InGa4P3Sb2 in Imm2 (constrained to the InGa4As3Sb2 lattice) was studied in HSE06, where its theoretical lowest direct band-gap energy E_dir equals 0.458 eV.
Within r²SCAN, Ta4GeC2Sb in P-6m2 is found to have a carbon 2p occupation number per atom of 3.3, a normalized first moment of the occupied C 2p projected density of states about E_F of -5.23 eV, an antimony 5s occupation number per atom of 1.5, a normalized first moment of the occupied Sb 5s projected density of states about E_F of -10.66 eV, an antimony 5p occupation number per atom of 3.5 and a normalized first moment of the occupied Sb 5p projected density of states about E_F of -4.39 eV.
Li3Cu2Zn4 in P-3m1 was studied in phonons alone in r2SCAN, at 300 K, where its electron MFP at 300 K (r²SCAN, incl. SOC correction if any) equals 13.4 nm and its r2SCAN electron-phonon resistivity at 300 K, SOC-corrected where applicable equals 7.12 μΩ cm.
Y8TiN6 in R-3 was studied in r2SCAN+rVV10, where its V/N equals 17 Å³ per atom.
KUTaS6 in P312 was studied in r2SCAN + SOC, where its magnitude of the valence-band spin splitting equals 130 meV, its conduction band spin-splitting energy equals 22 meV and its spin-splitting coefficient α_CB equals 0.08 eV Å.
Y2HfAs3 in P-3m1 was studied in r²SCAN (remark: metallic, and in good metals electrons carry most of the heat), where its electronic thermal conductivity from the Wiedemann–Franz law at 300 K equals 28 W/m·K, its B/G ratio equals 1.48, its longitudinal sound velocity v_L equals 5.12 km/s, its transverse acoustic velocity equals 3.05 km/s, its average sound velocity equals 3.38 km/s, its T_D equals 355 K and its κ_min equals 0.78 W/m·K.
cubic calcium metatantalate was studied in r²SCAN, where its theoretical minimum direct band gap equals 3.00 eV and its theoretical electronic band gap E_g with SOC included equals 2.86 eV. In experiments on CaTa2O6 (phase not stated), the band gap is 4.0 eV.
Within r2SCAN+rVV10, Rb3ZrSb2Te6 in C2/m is found to have a total magnetic moment per atom of 0.1 μB/atom.
K2Th2S5 in Cmce was studied in r2SCAN+rVV10 shifted to the HSE06 gap, where its theoretical blueshift of the absorption onset from the bandgap equals 1.03 eV, its energy at which direct absorption first reaches 10 per micrometre equals 3.43 eV, its optical absorption coefficient for vertical transitions at a wavelength of 589 nm equals 0.81 per μm and its theoretical maximum power conversion efficiency of a 0.5 μm thick solar cell from direct absorption equals 11.9 %.
Within r²SCAN, Sr3Pd4Ge2 in C2/m is found to have a V/N of 24 Å³ per atom.
InAs(110)/Pb2OClF(001) was studied in r2SCAN+rVV10 with HSE06 band edges, where its valence band lineup (film measured from the substrate) equals 2.50 eV and its conduction band lineup (film measured from the substrate) equals -0.55 eV.
Within r2SCAN-L, TlAu2Sb in P4/mmm is found to have a V/N of 25 Å³ per atom.
Within r²SCAN, Ti6HfSiC4 in P-6m2 is found to have a DOS near E_F (about ±0.4 eV) of 0.432 states/eV per atom.
Electrons in Sr2Mg2As3 in C2/m was studied in r2SCAN + SOC (remark: The undoped crystal's own electrons and holes change the coefficient by 10 μV/K or more up to 10¹⁸ per cm³ at 600 K and up to 10¹⁹ at 900 K, and the second set's often at heavier doping and lower temperature too. Those values hang on the gap, and on giving electrons and holes the same relaxation time. r2SCAN usually makes a gap too narrow. HSE06 gives these bands a gap of 1.00 eV), where its 300 K Seebeck coefficient when doped to 1e+18 carriers per cubic centimeter equals -513 μV K⁻¹, its 300 K Seebeck coefficient when doped to 1e+19 carriers per cubic centimeter equals -316 μV K⁻¹ and its 300 K Seebeck coefficient when doped to 1e+20 carriers per cubic centimeter equals -129 μV K⁻¹.
Ti6Pd5Au in Immm was studied in r²SCAN, where its total magnetic moment per atom equals 0.0 μB/atom.
Sc4GaN3 in P63/mmc was studied in r²SCAN, where its 11 component of the elastic stiffness tensor in Voigt notation equals 317 GPa, its 12 component of the elastic stiffness tensor in Voigt notation equals 83.7 GPa, its 13 component of the elastic stiffness tensor in Voigt notation equals 64.8 GPa, its 33 component of the elastic stiffness tensor in Voigt notation equals 298 GPa and its 44 component of the elastic stiffness tensor in Voigt notation equals 104 GPa.
1T-molybdenum(IV) sulfide was studied in r2SCAN+D4, where its rigidity modulus equals 37 GPa and its modulus of elasticity equals 88 GPa. Measurements on MoS2 (phase not stated) find a Young's modulus of 270 GPa (2D material).
Within r2SCAN+rVV10, a sulvanite-type copper tantalum selenide(100) slab in P-43m is found to have an E_surf of 0.6 J m⁻².
Within r²SCAN, Ti6NiSn2 in P-62m is found to have a ρλ along the worst axis of 77.2 ×10⁻¹⁶ Ω m².
Within r²SCAN, FeU2Se5 in C2/c is found to have a 46 component of the elastic stiffness tensor in Voigt notation of 0.4 GPa.
SnGeSiO6 in P312 was studied in r²SCAN, where its valence-band separation E_v1 − E_v2 equals 0.09 eV.
CoRh4Zn2Sn in P4/mmm was studied in r²SCAN, where its average interband ε₂ between 800 and 2500 nm equals 31.
Lanthanum-site manganese (Mn_La) in SrLaSbTe in R3m was studied in r2SCAN+rVV10 with HSE06 band edges (remark: further charges may be stable), where its free-to-bound emission linewidth at 300 K (electron capture in charge state 0) equals 0.33 eV.
Within r²SCAN, a dilute Ba impurity in Ni3Sn4 in C2/m (remark: it replaces Sn) is found to have a solution energy E_sol at solute saturation of 2.90 eV and a change in volume on solute incorporation of 18.9 Å³ per solute atom.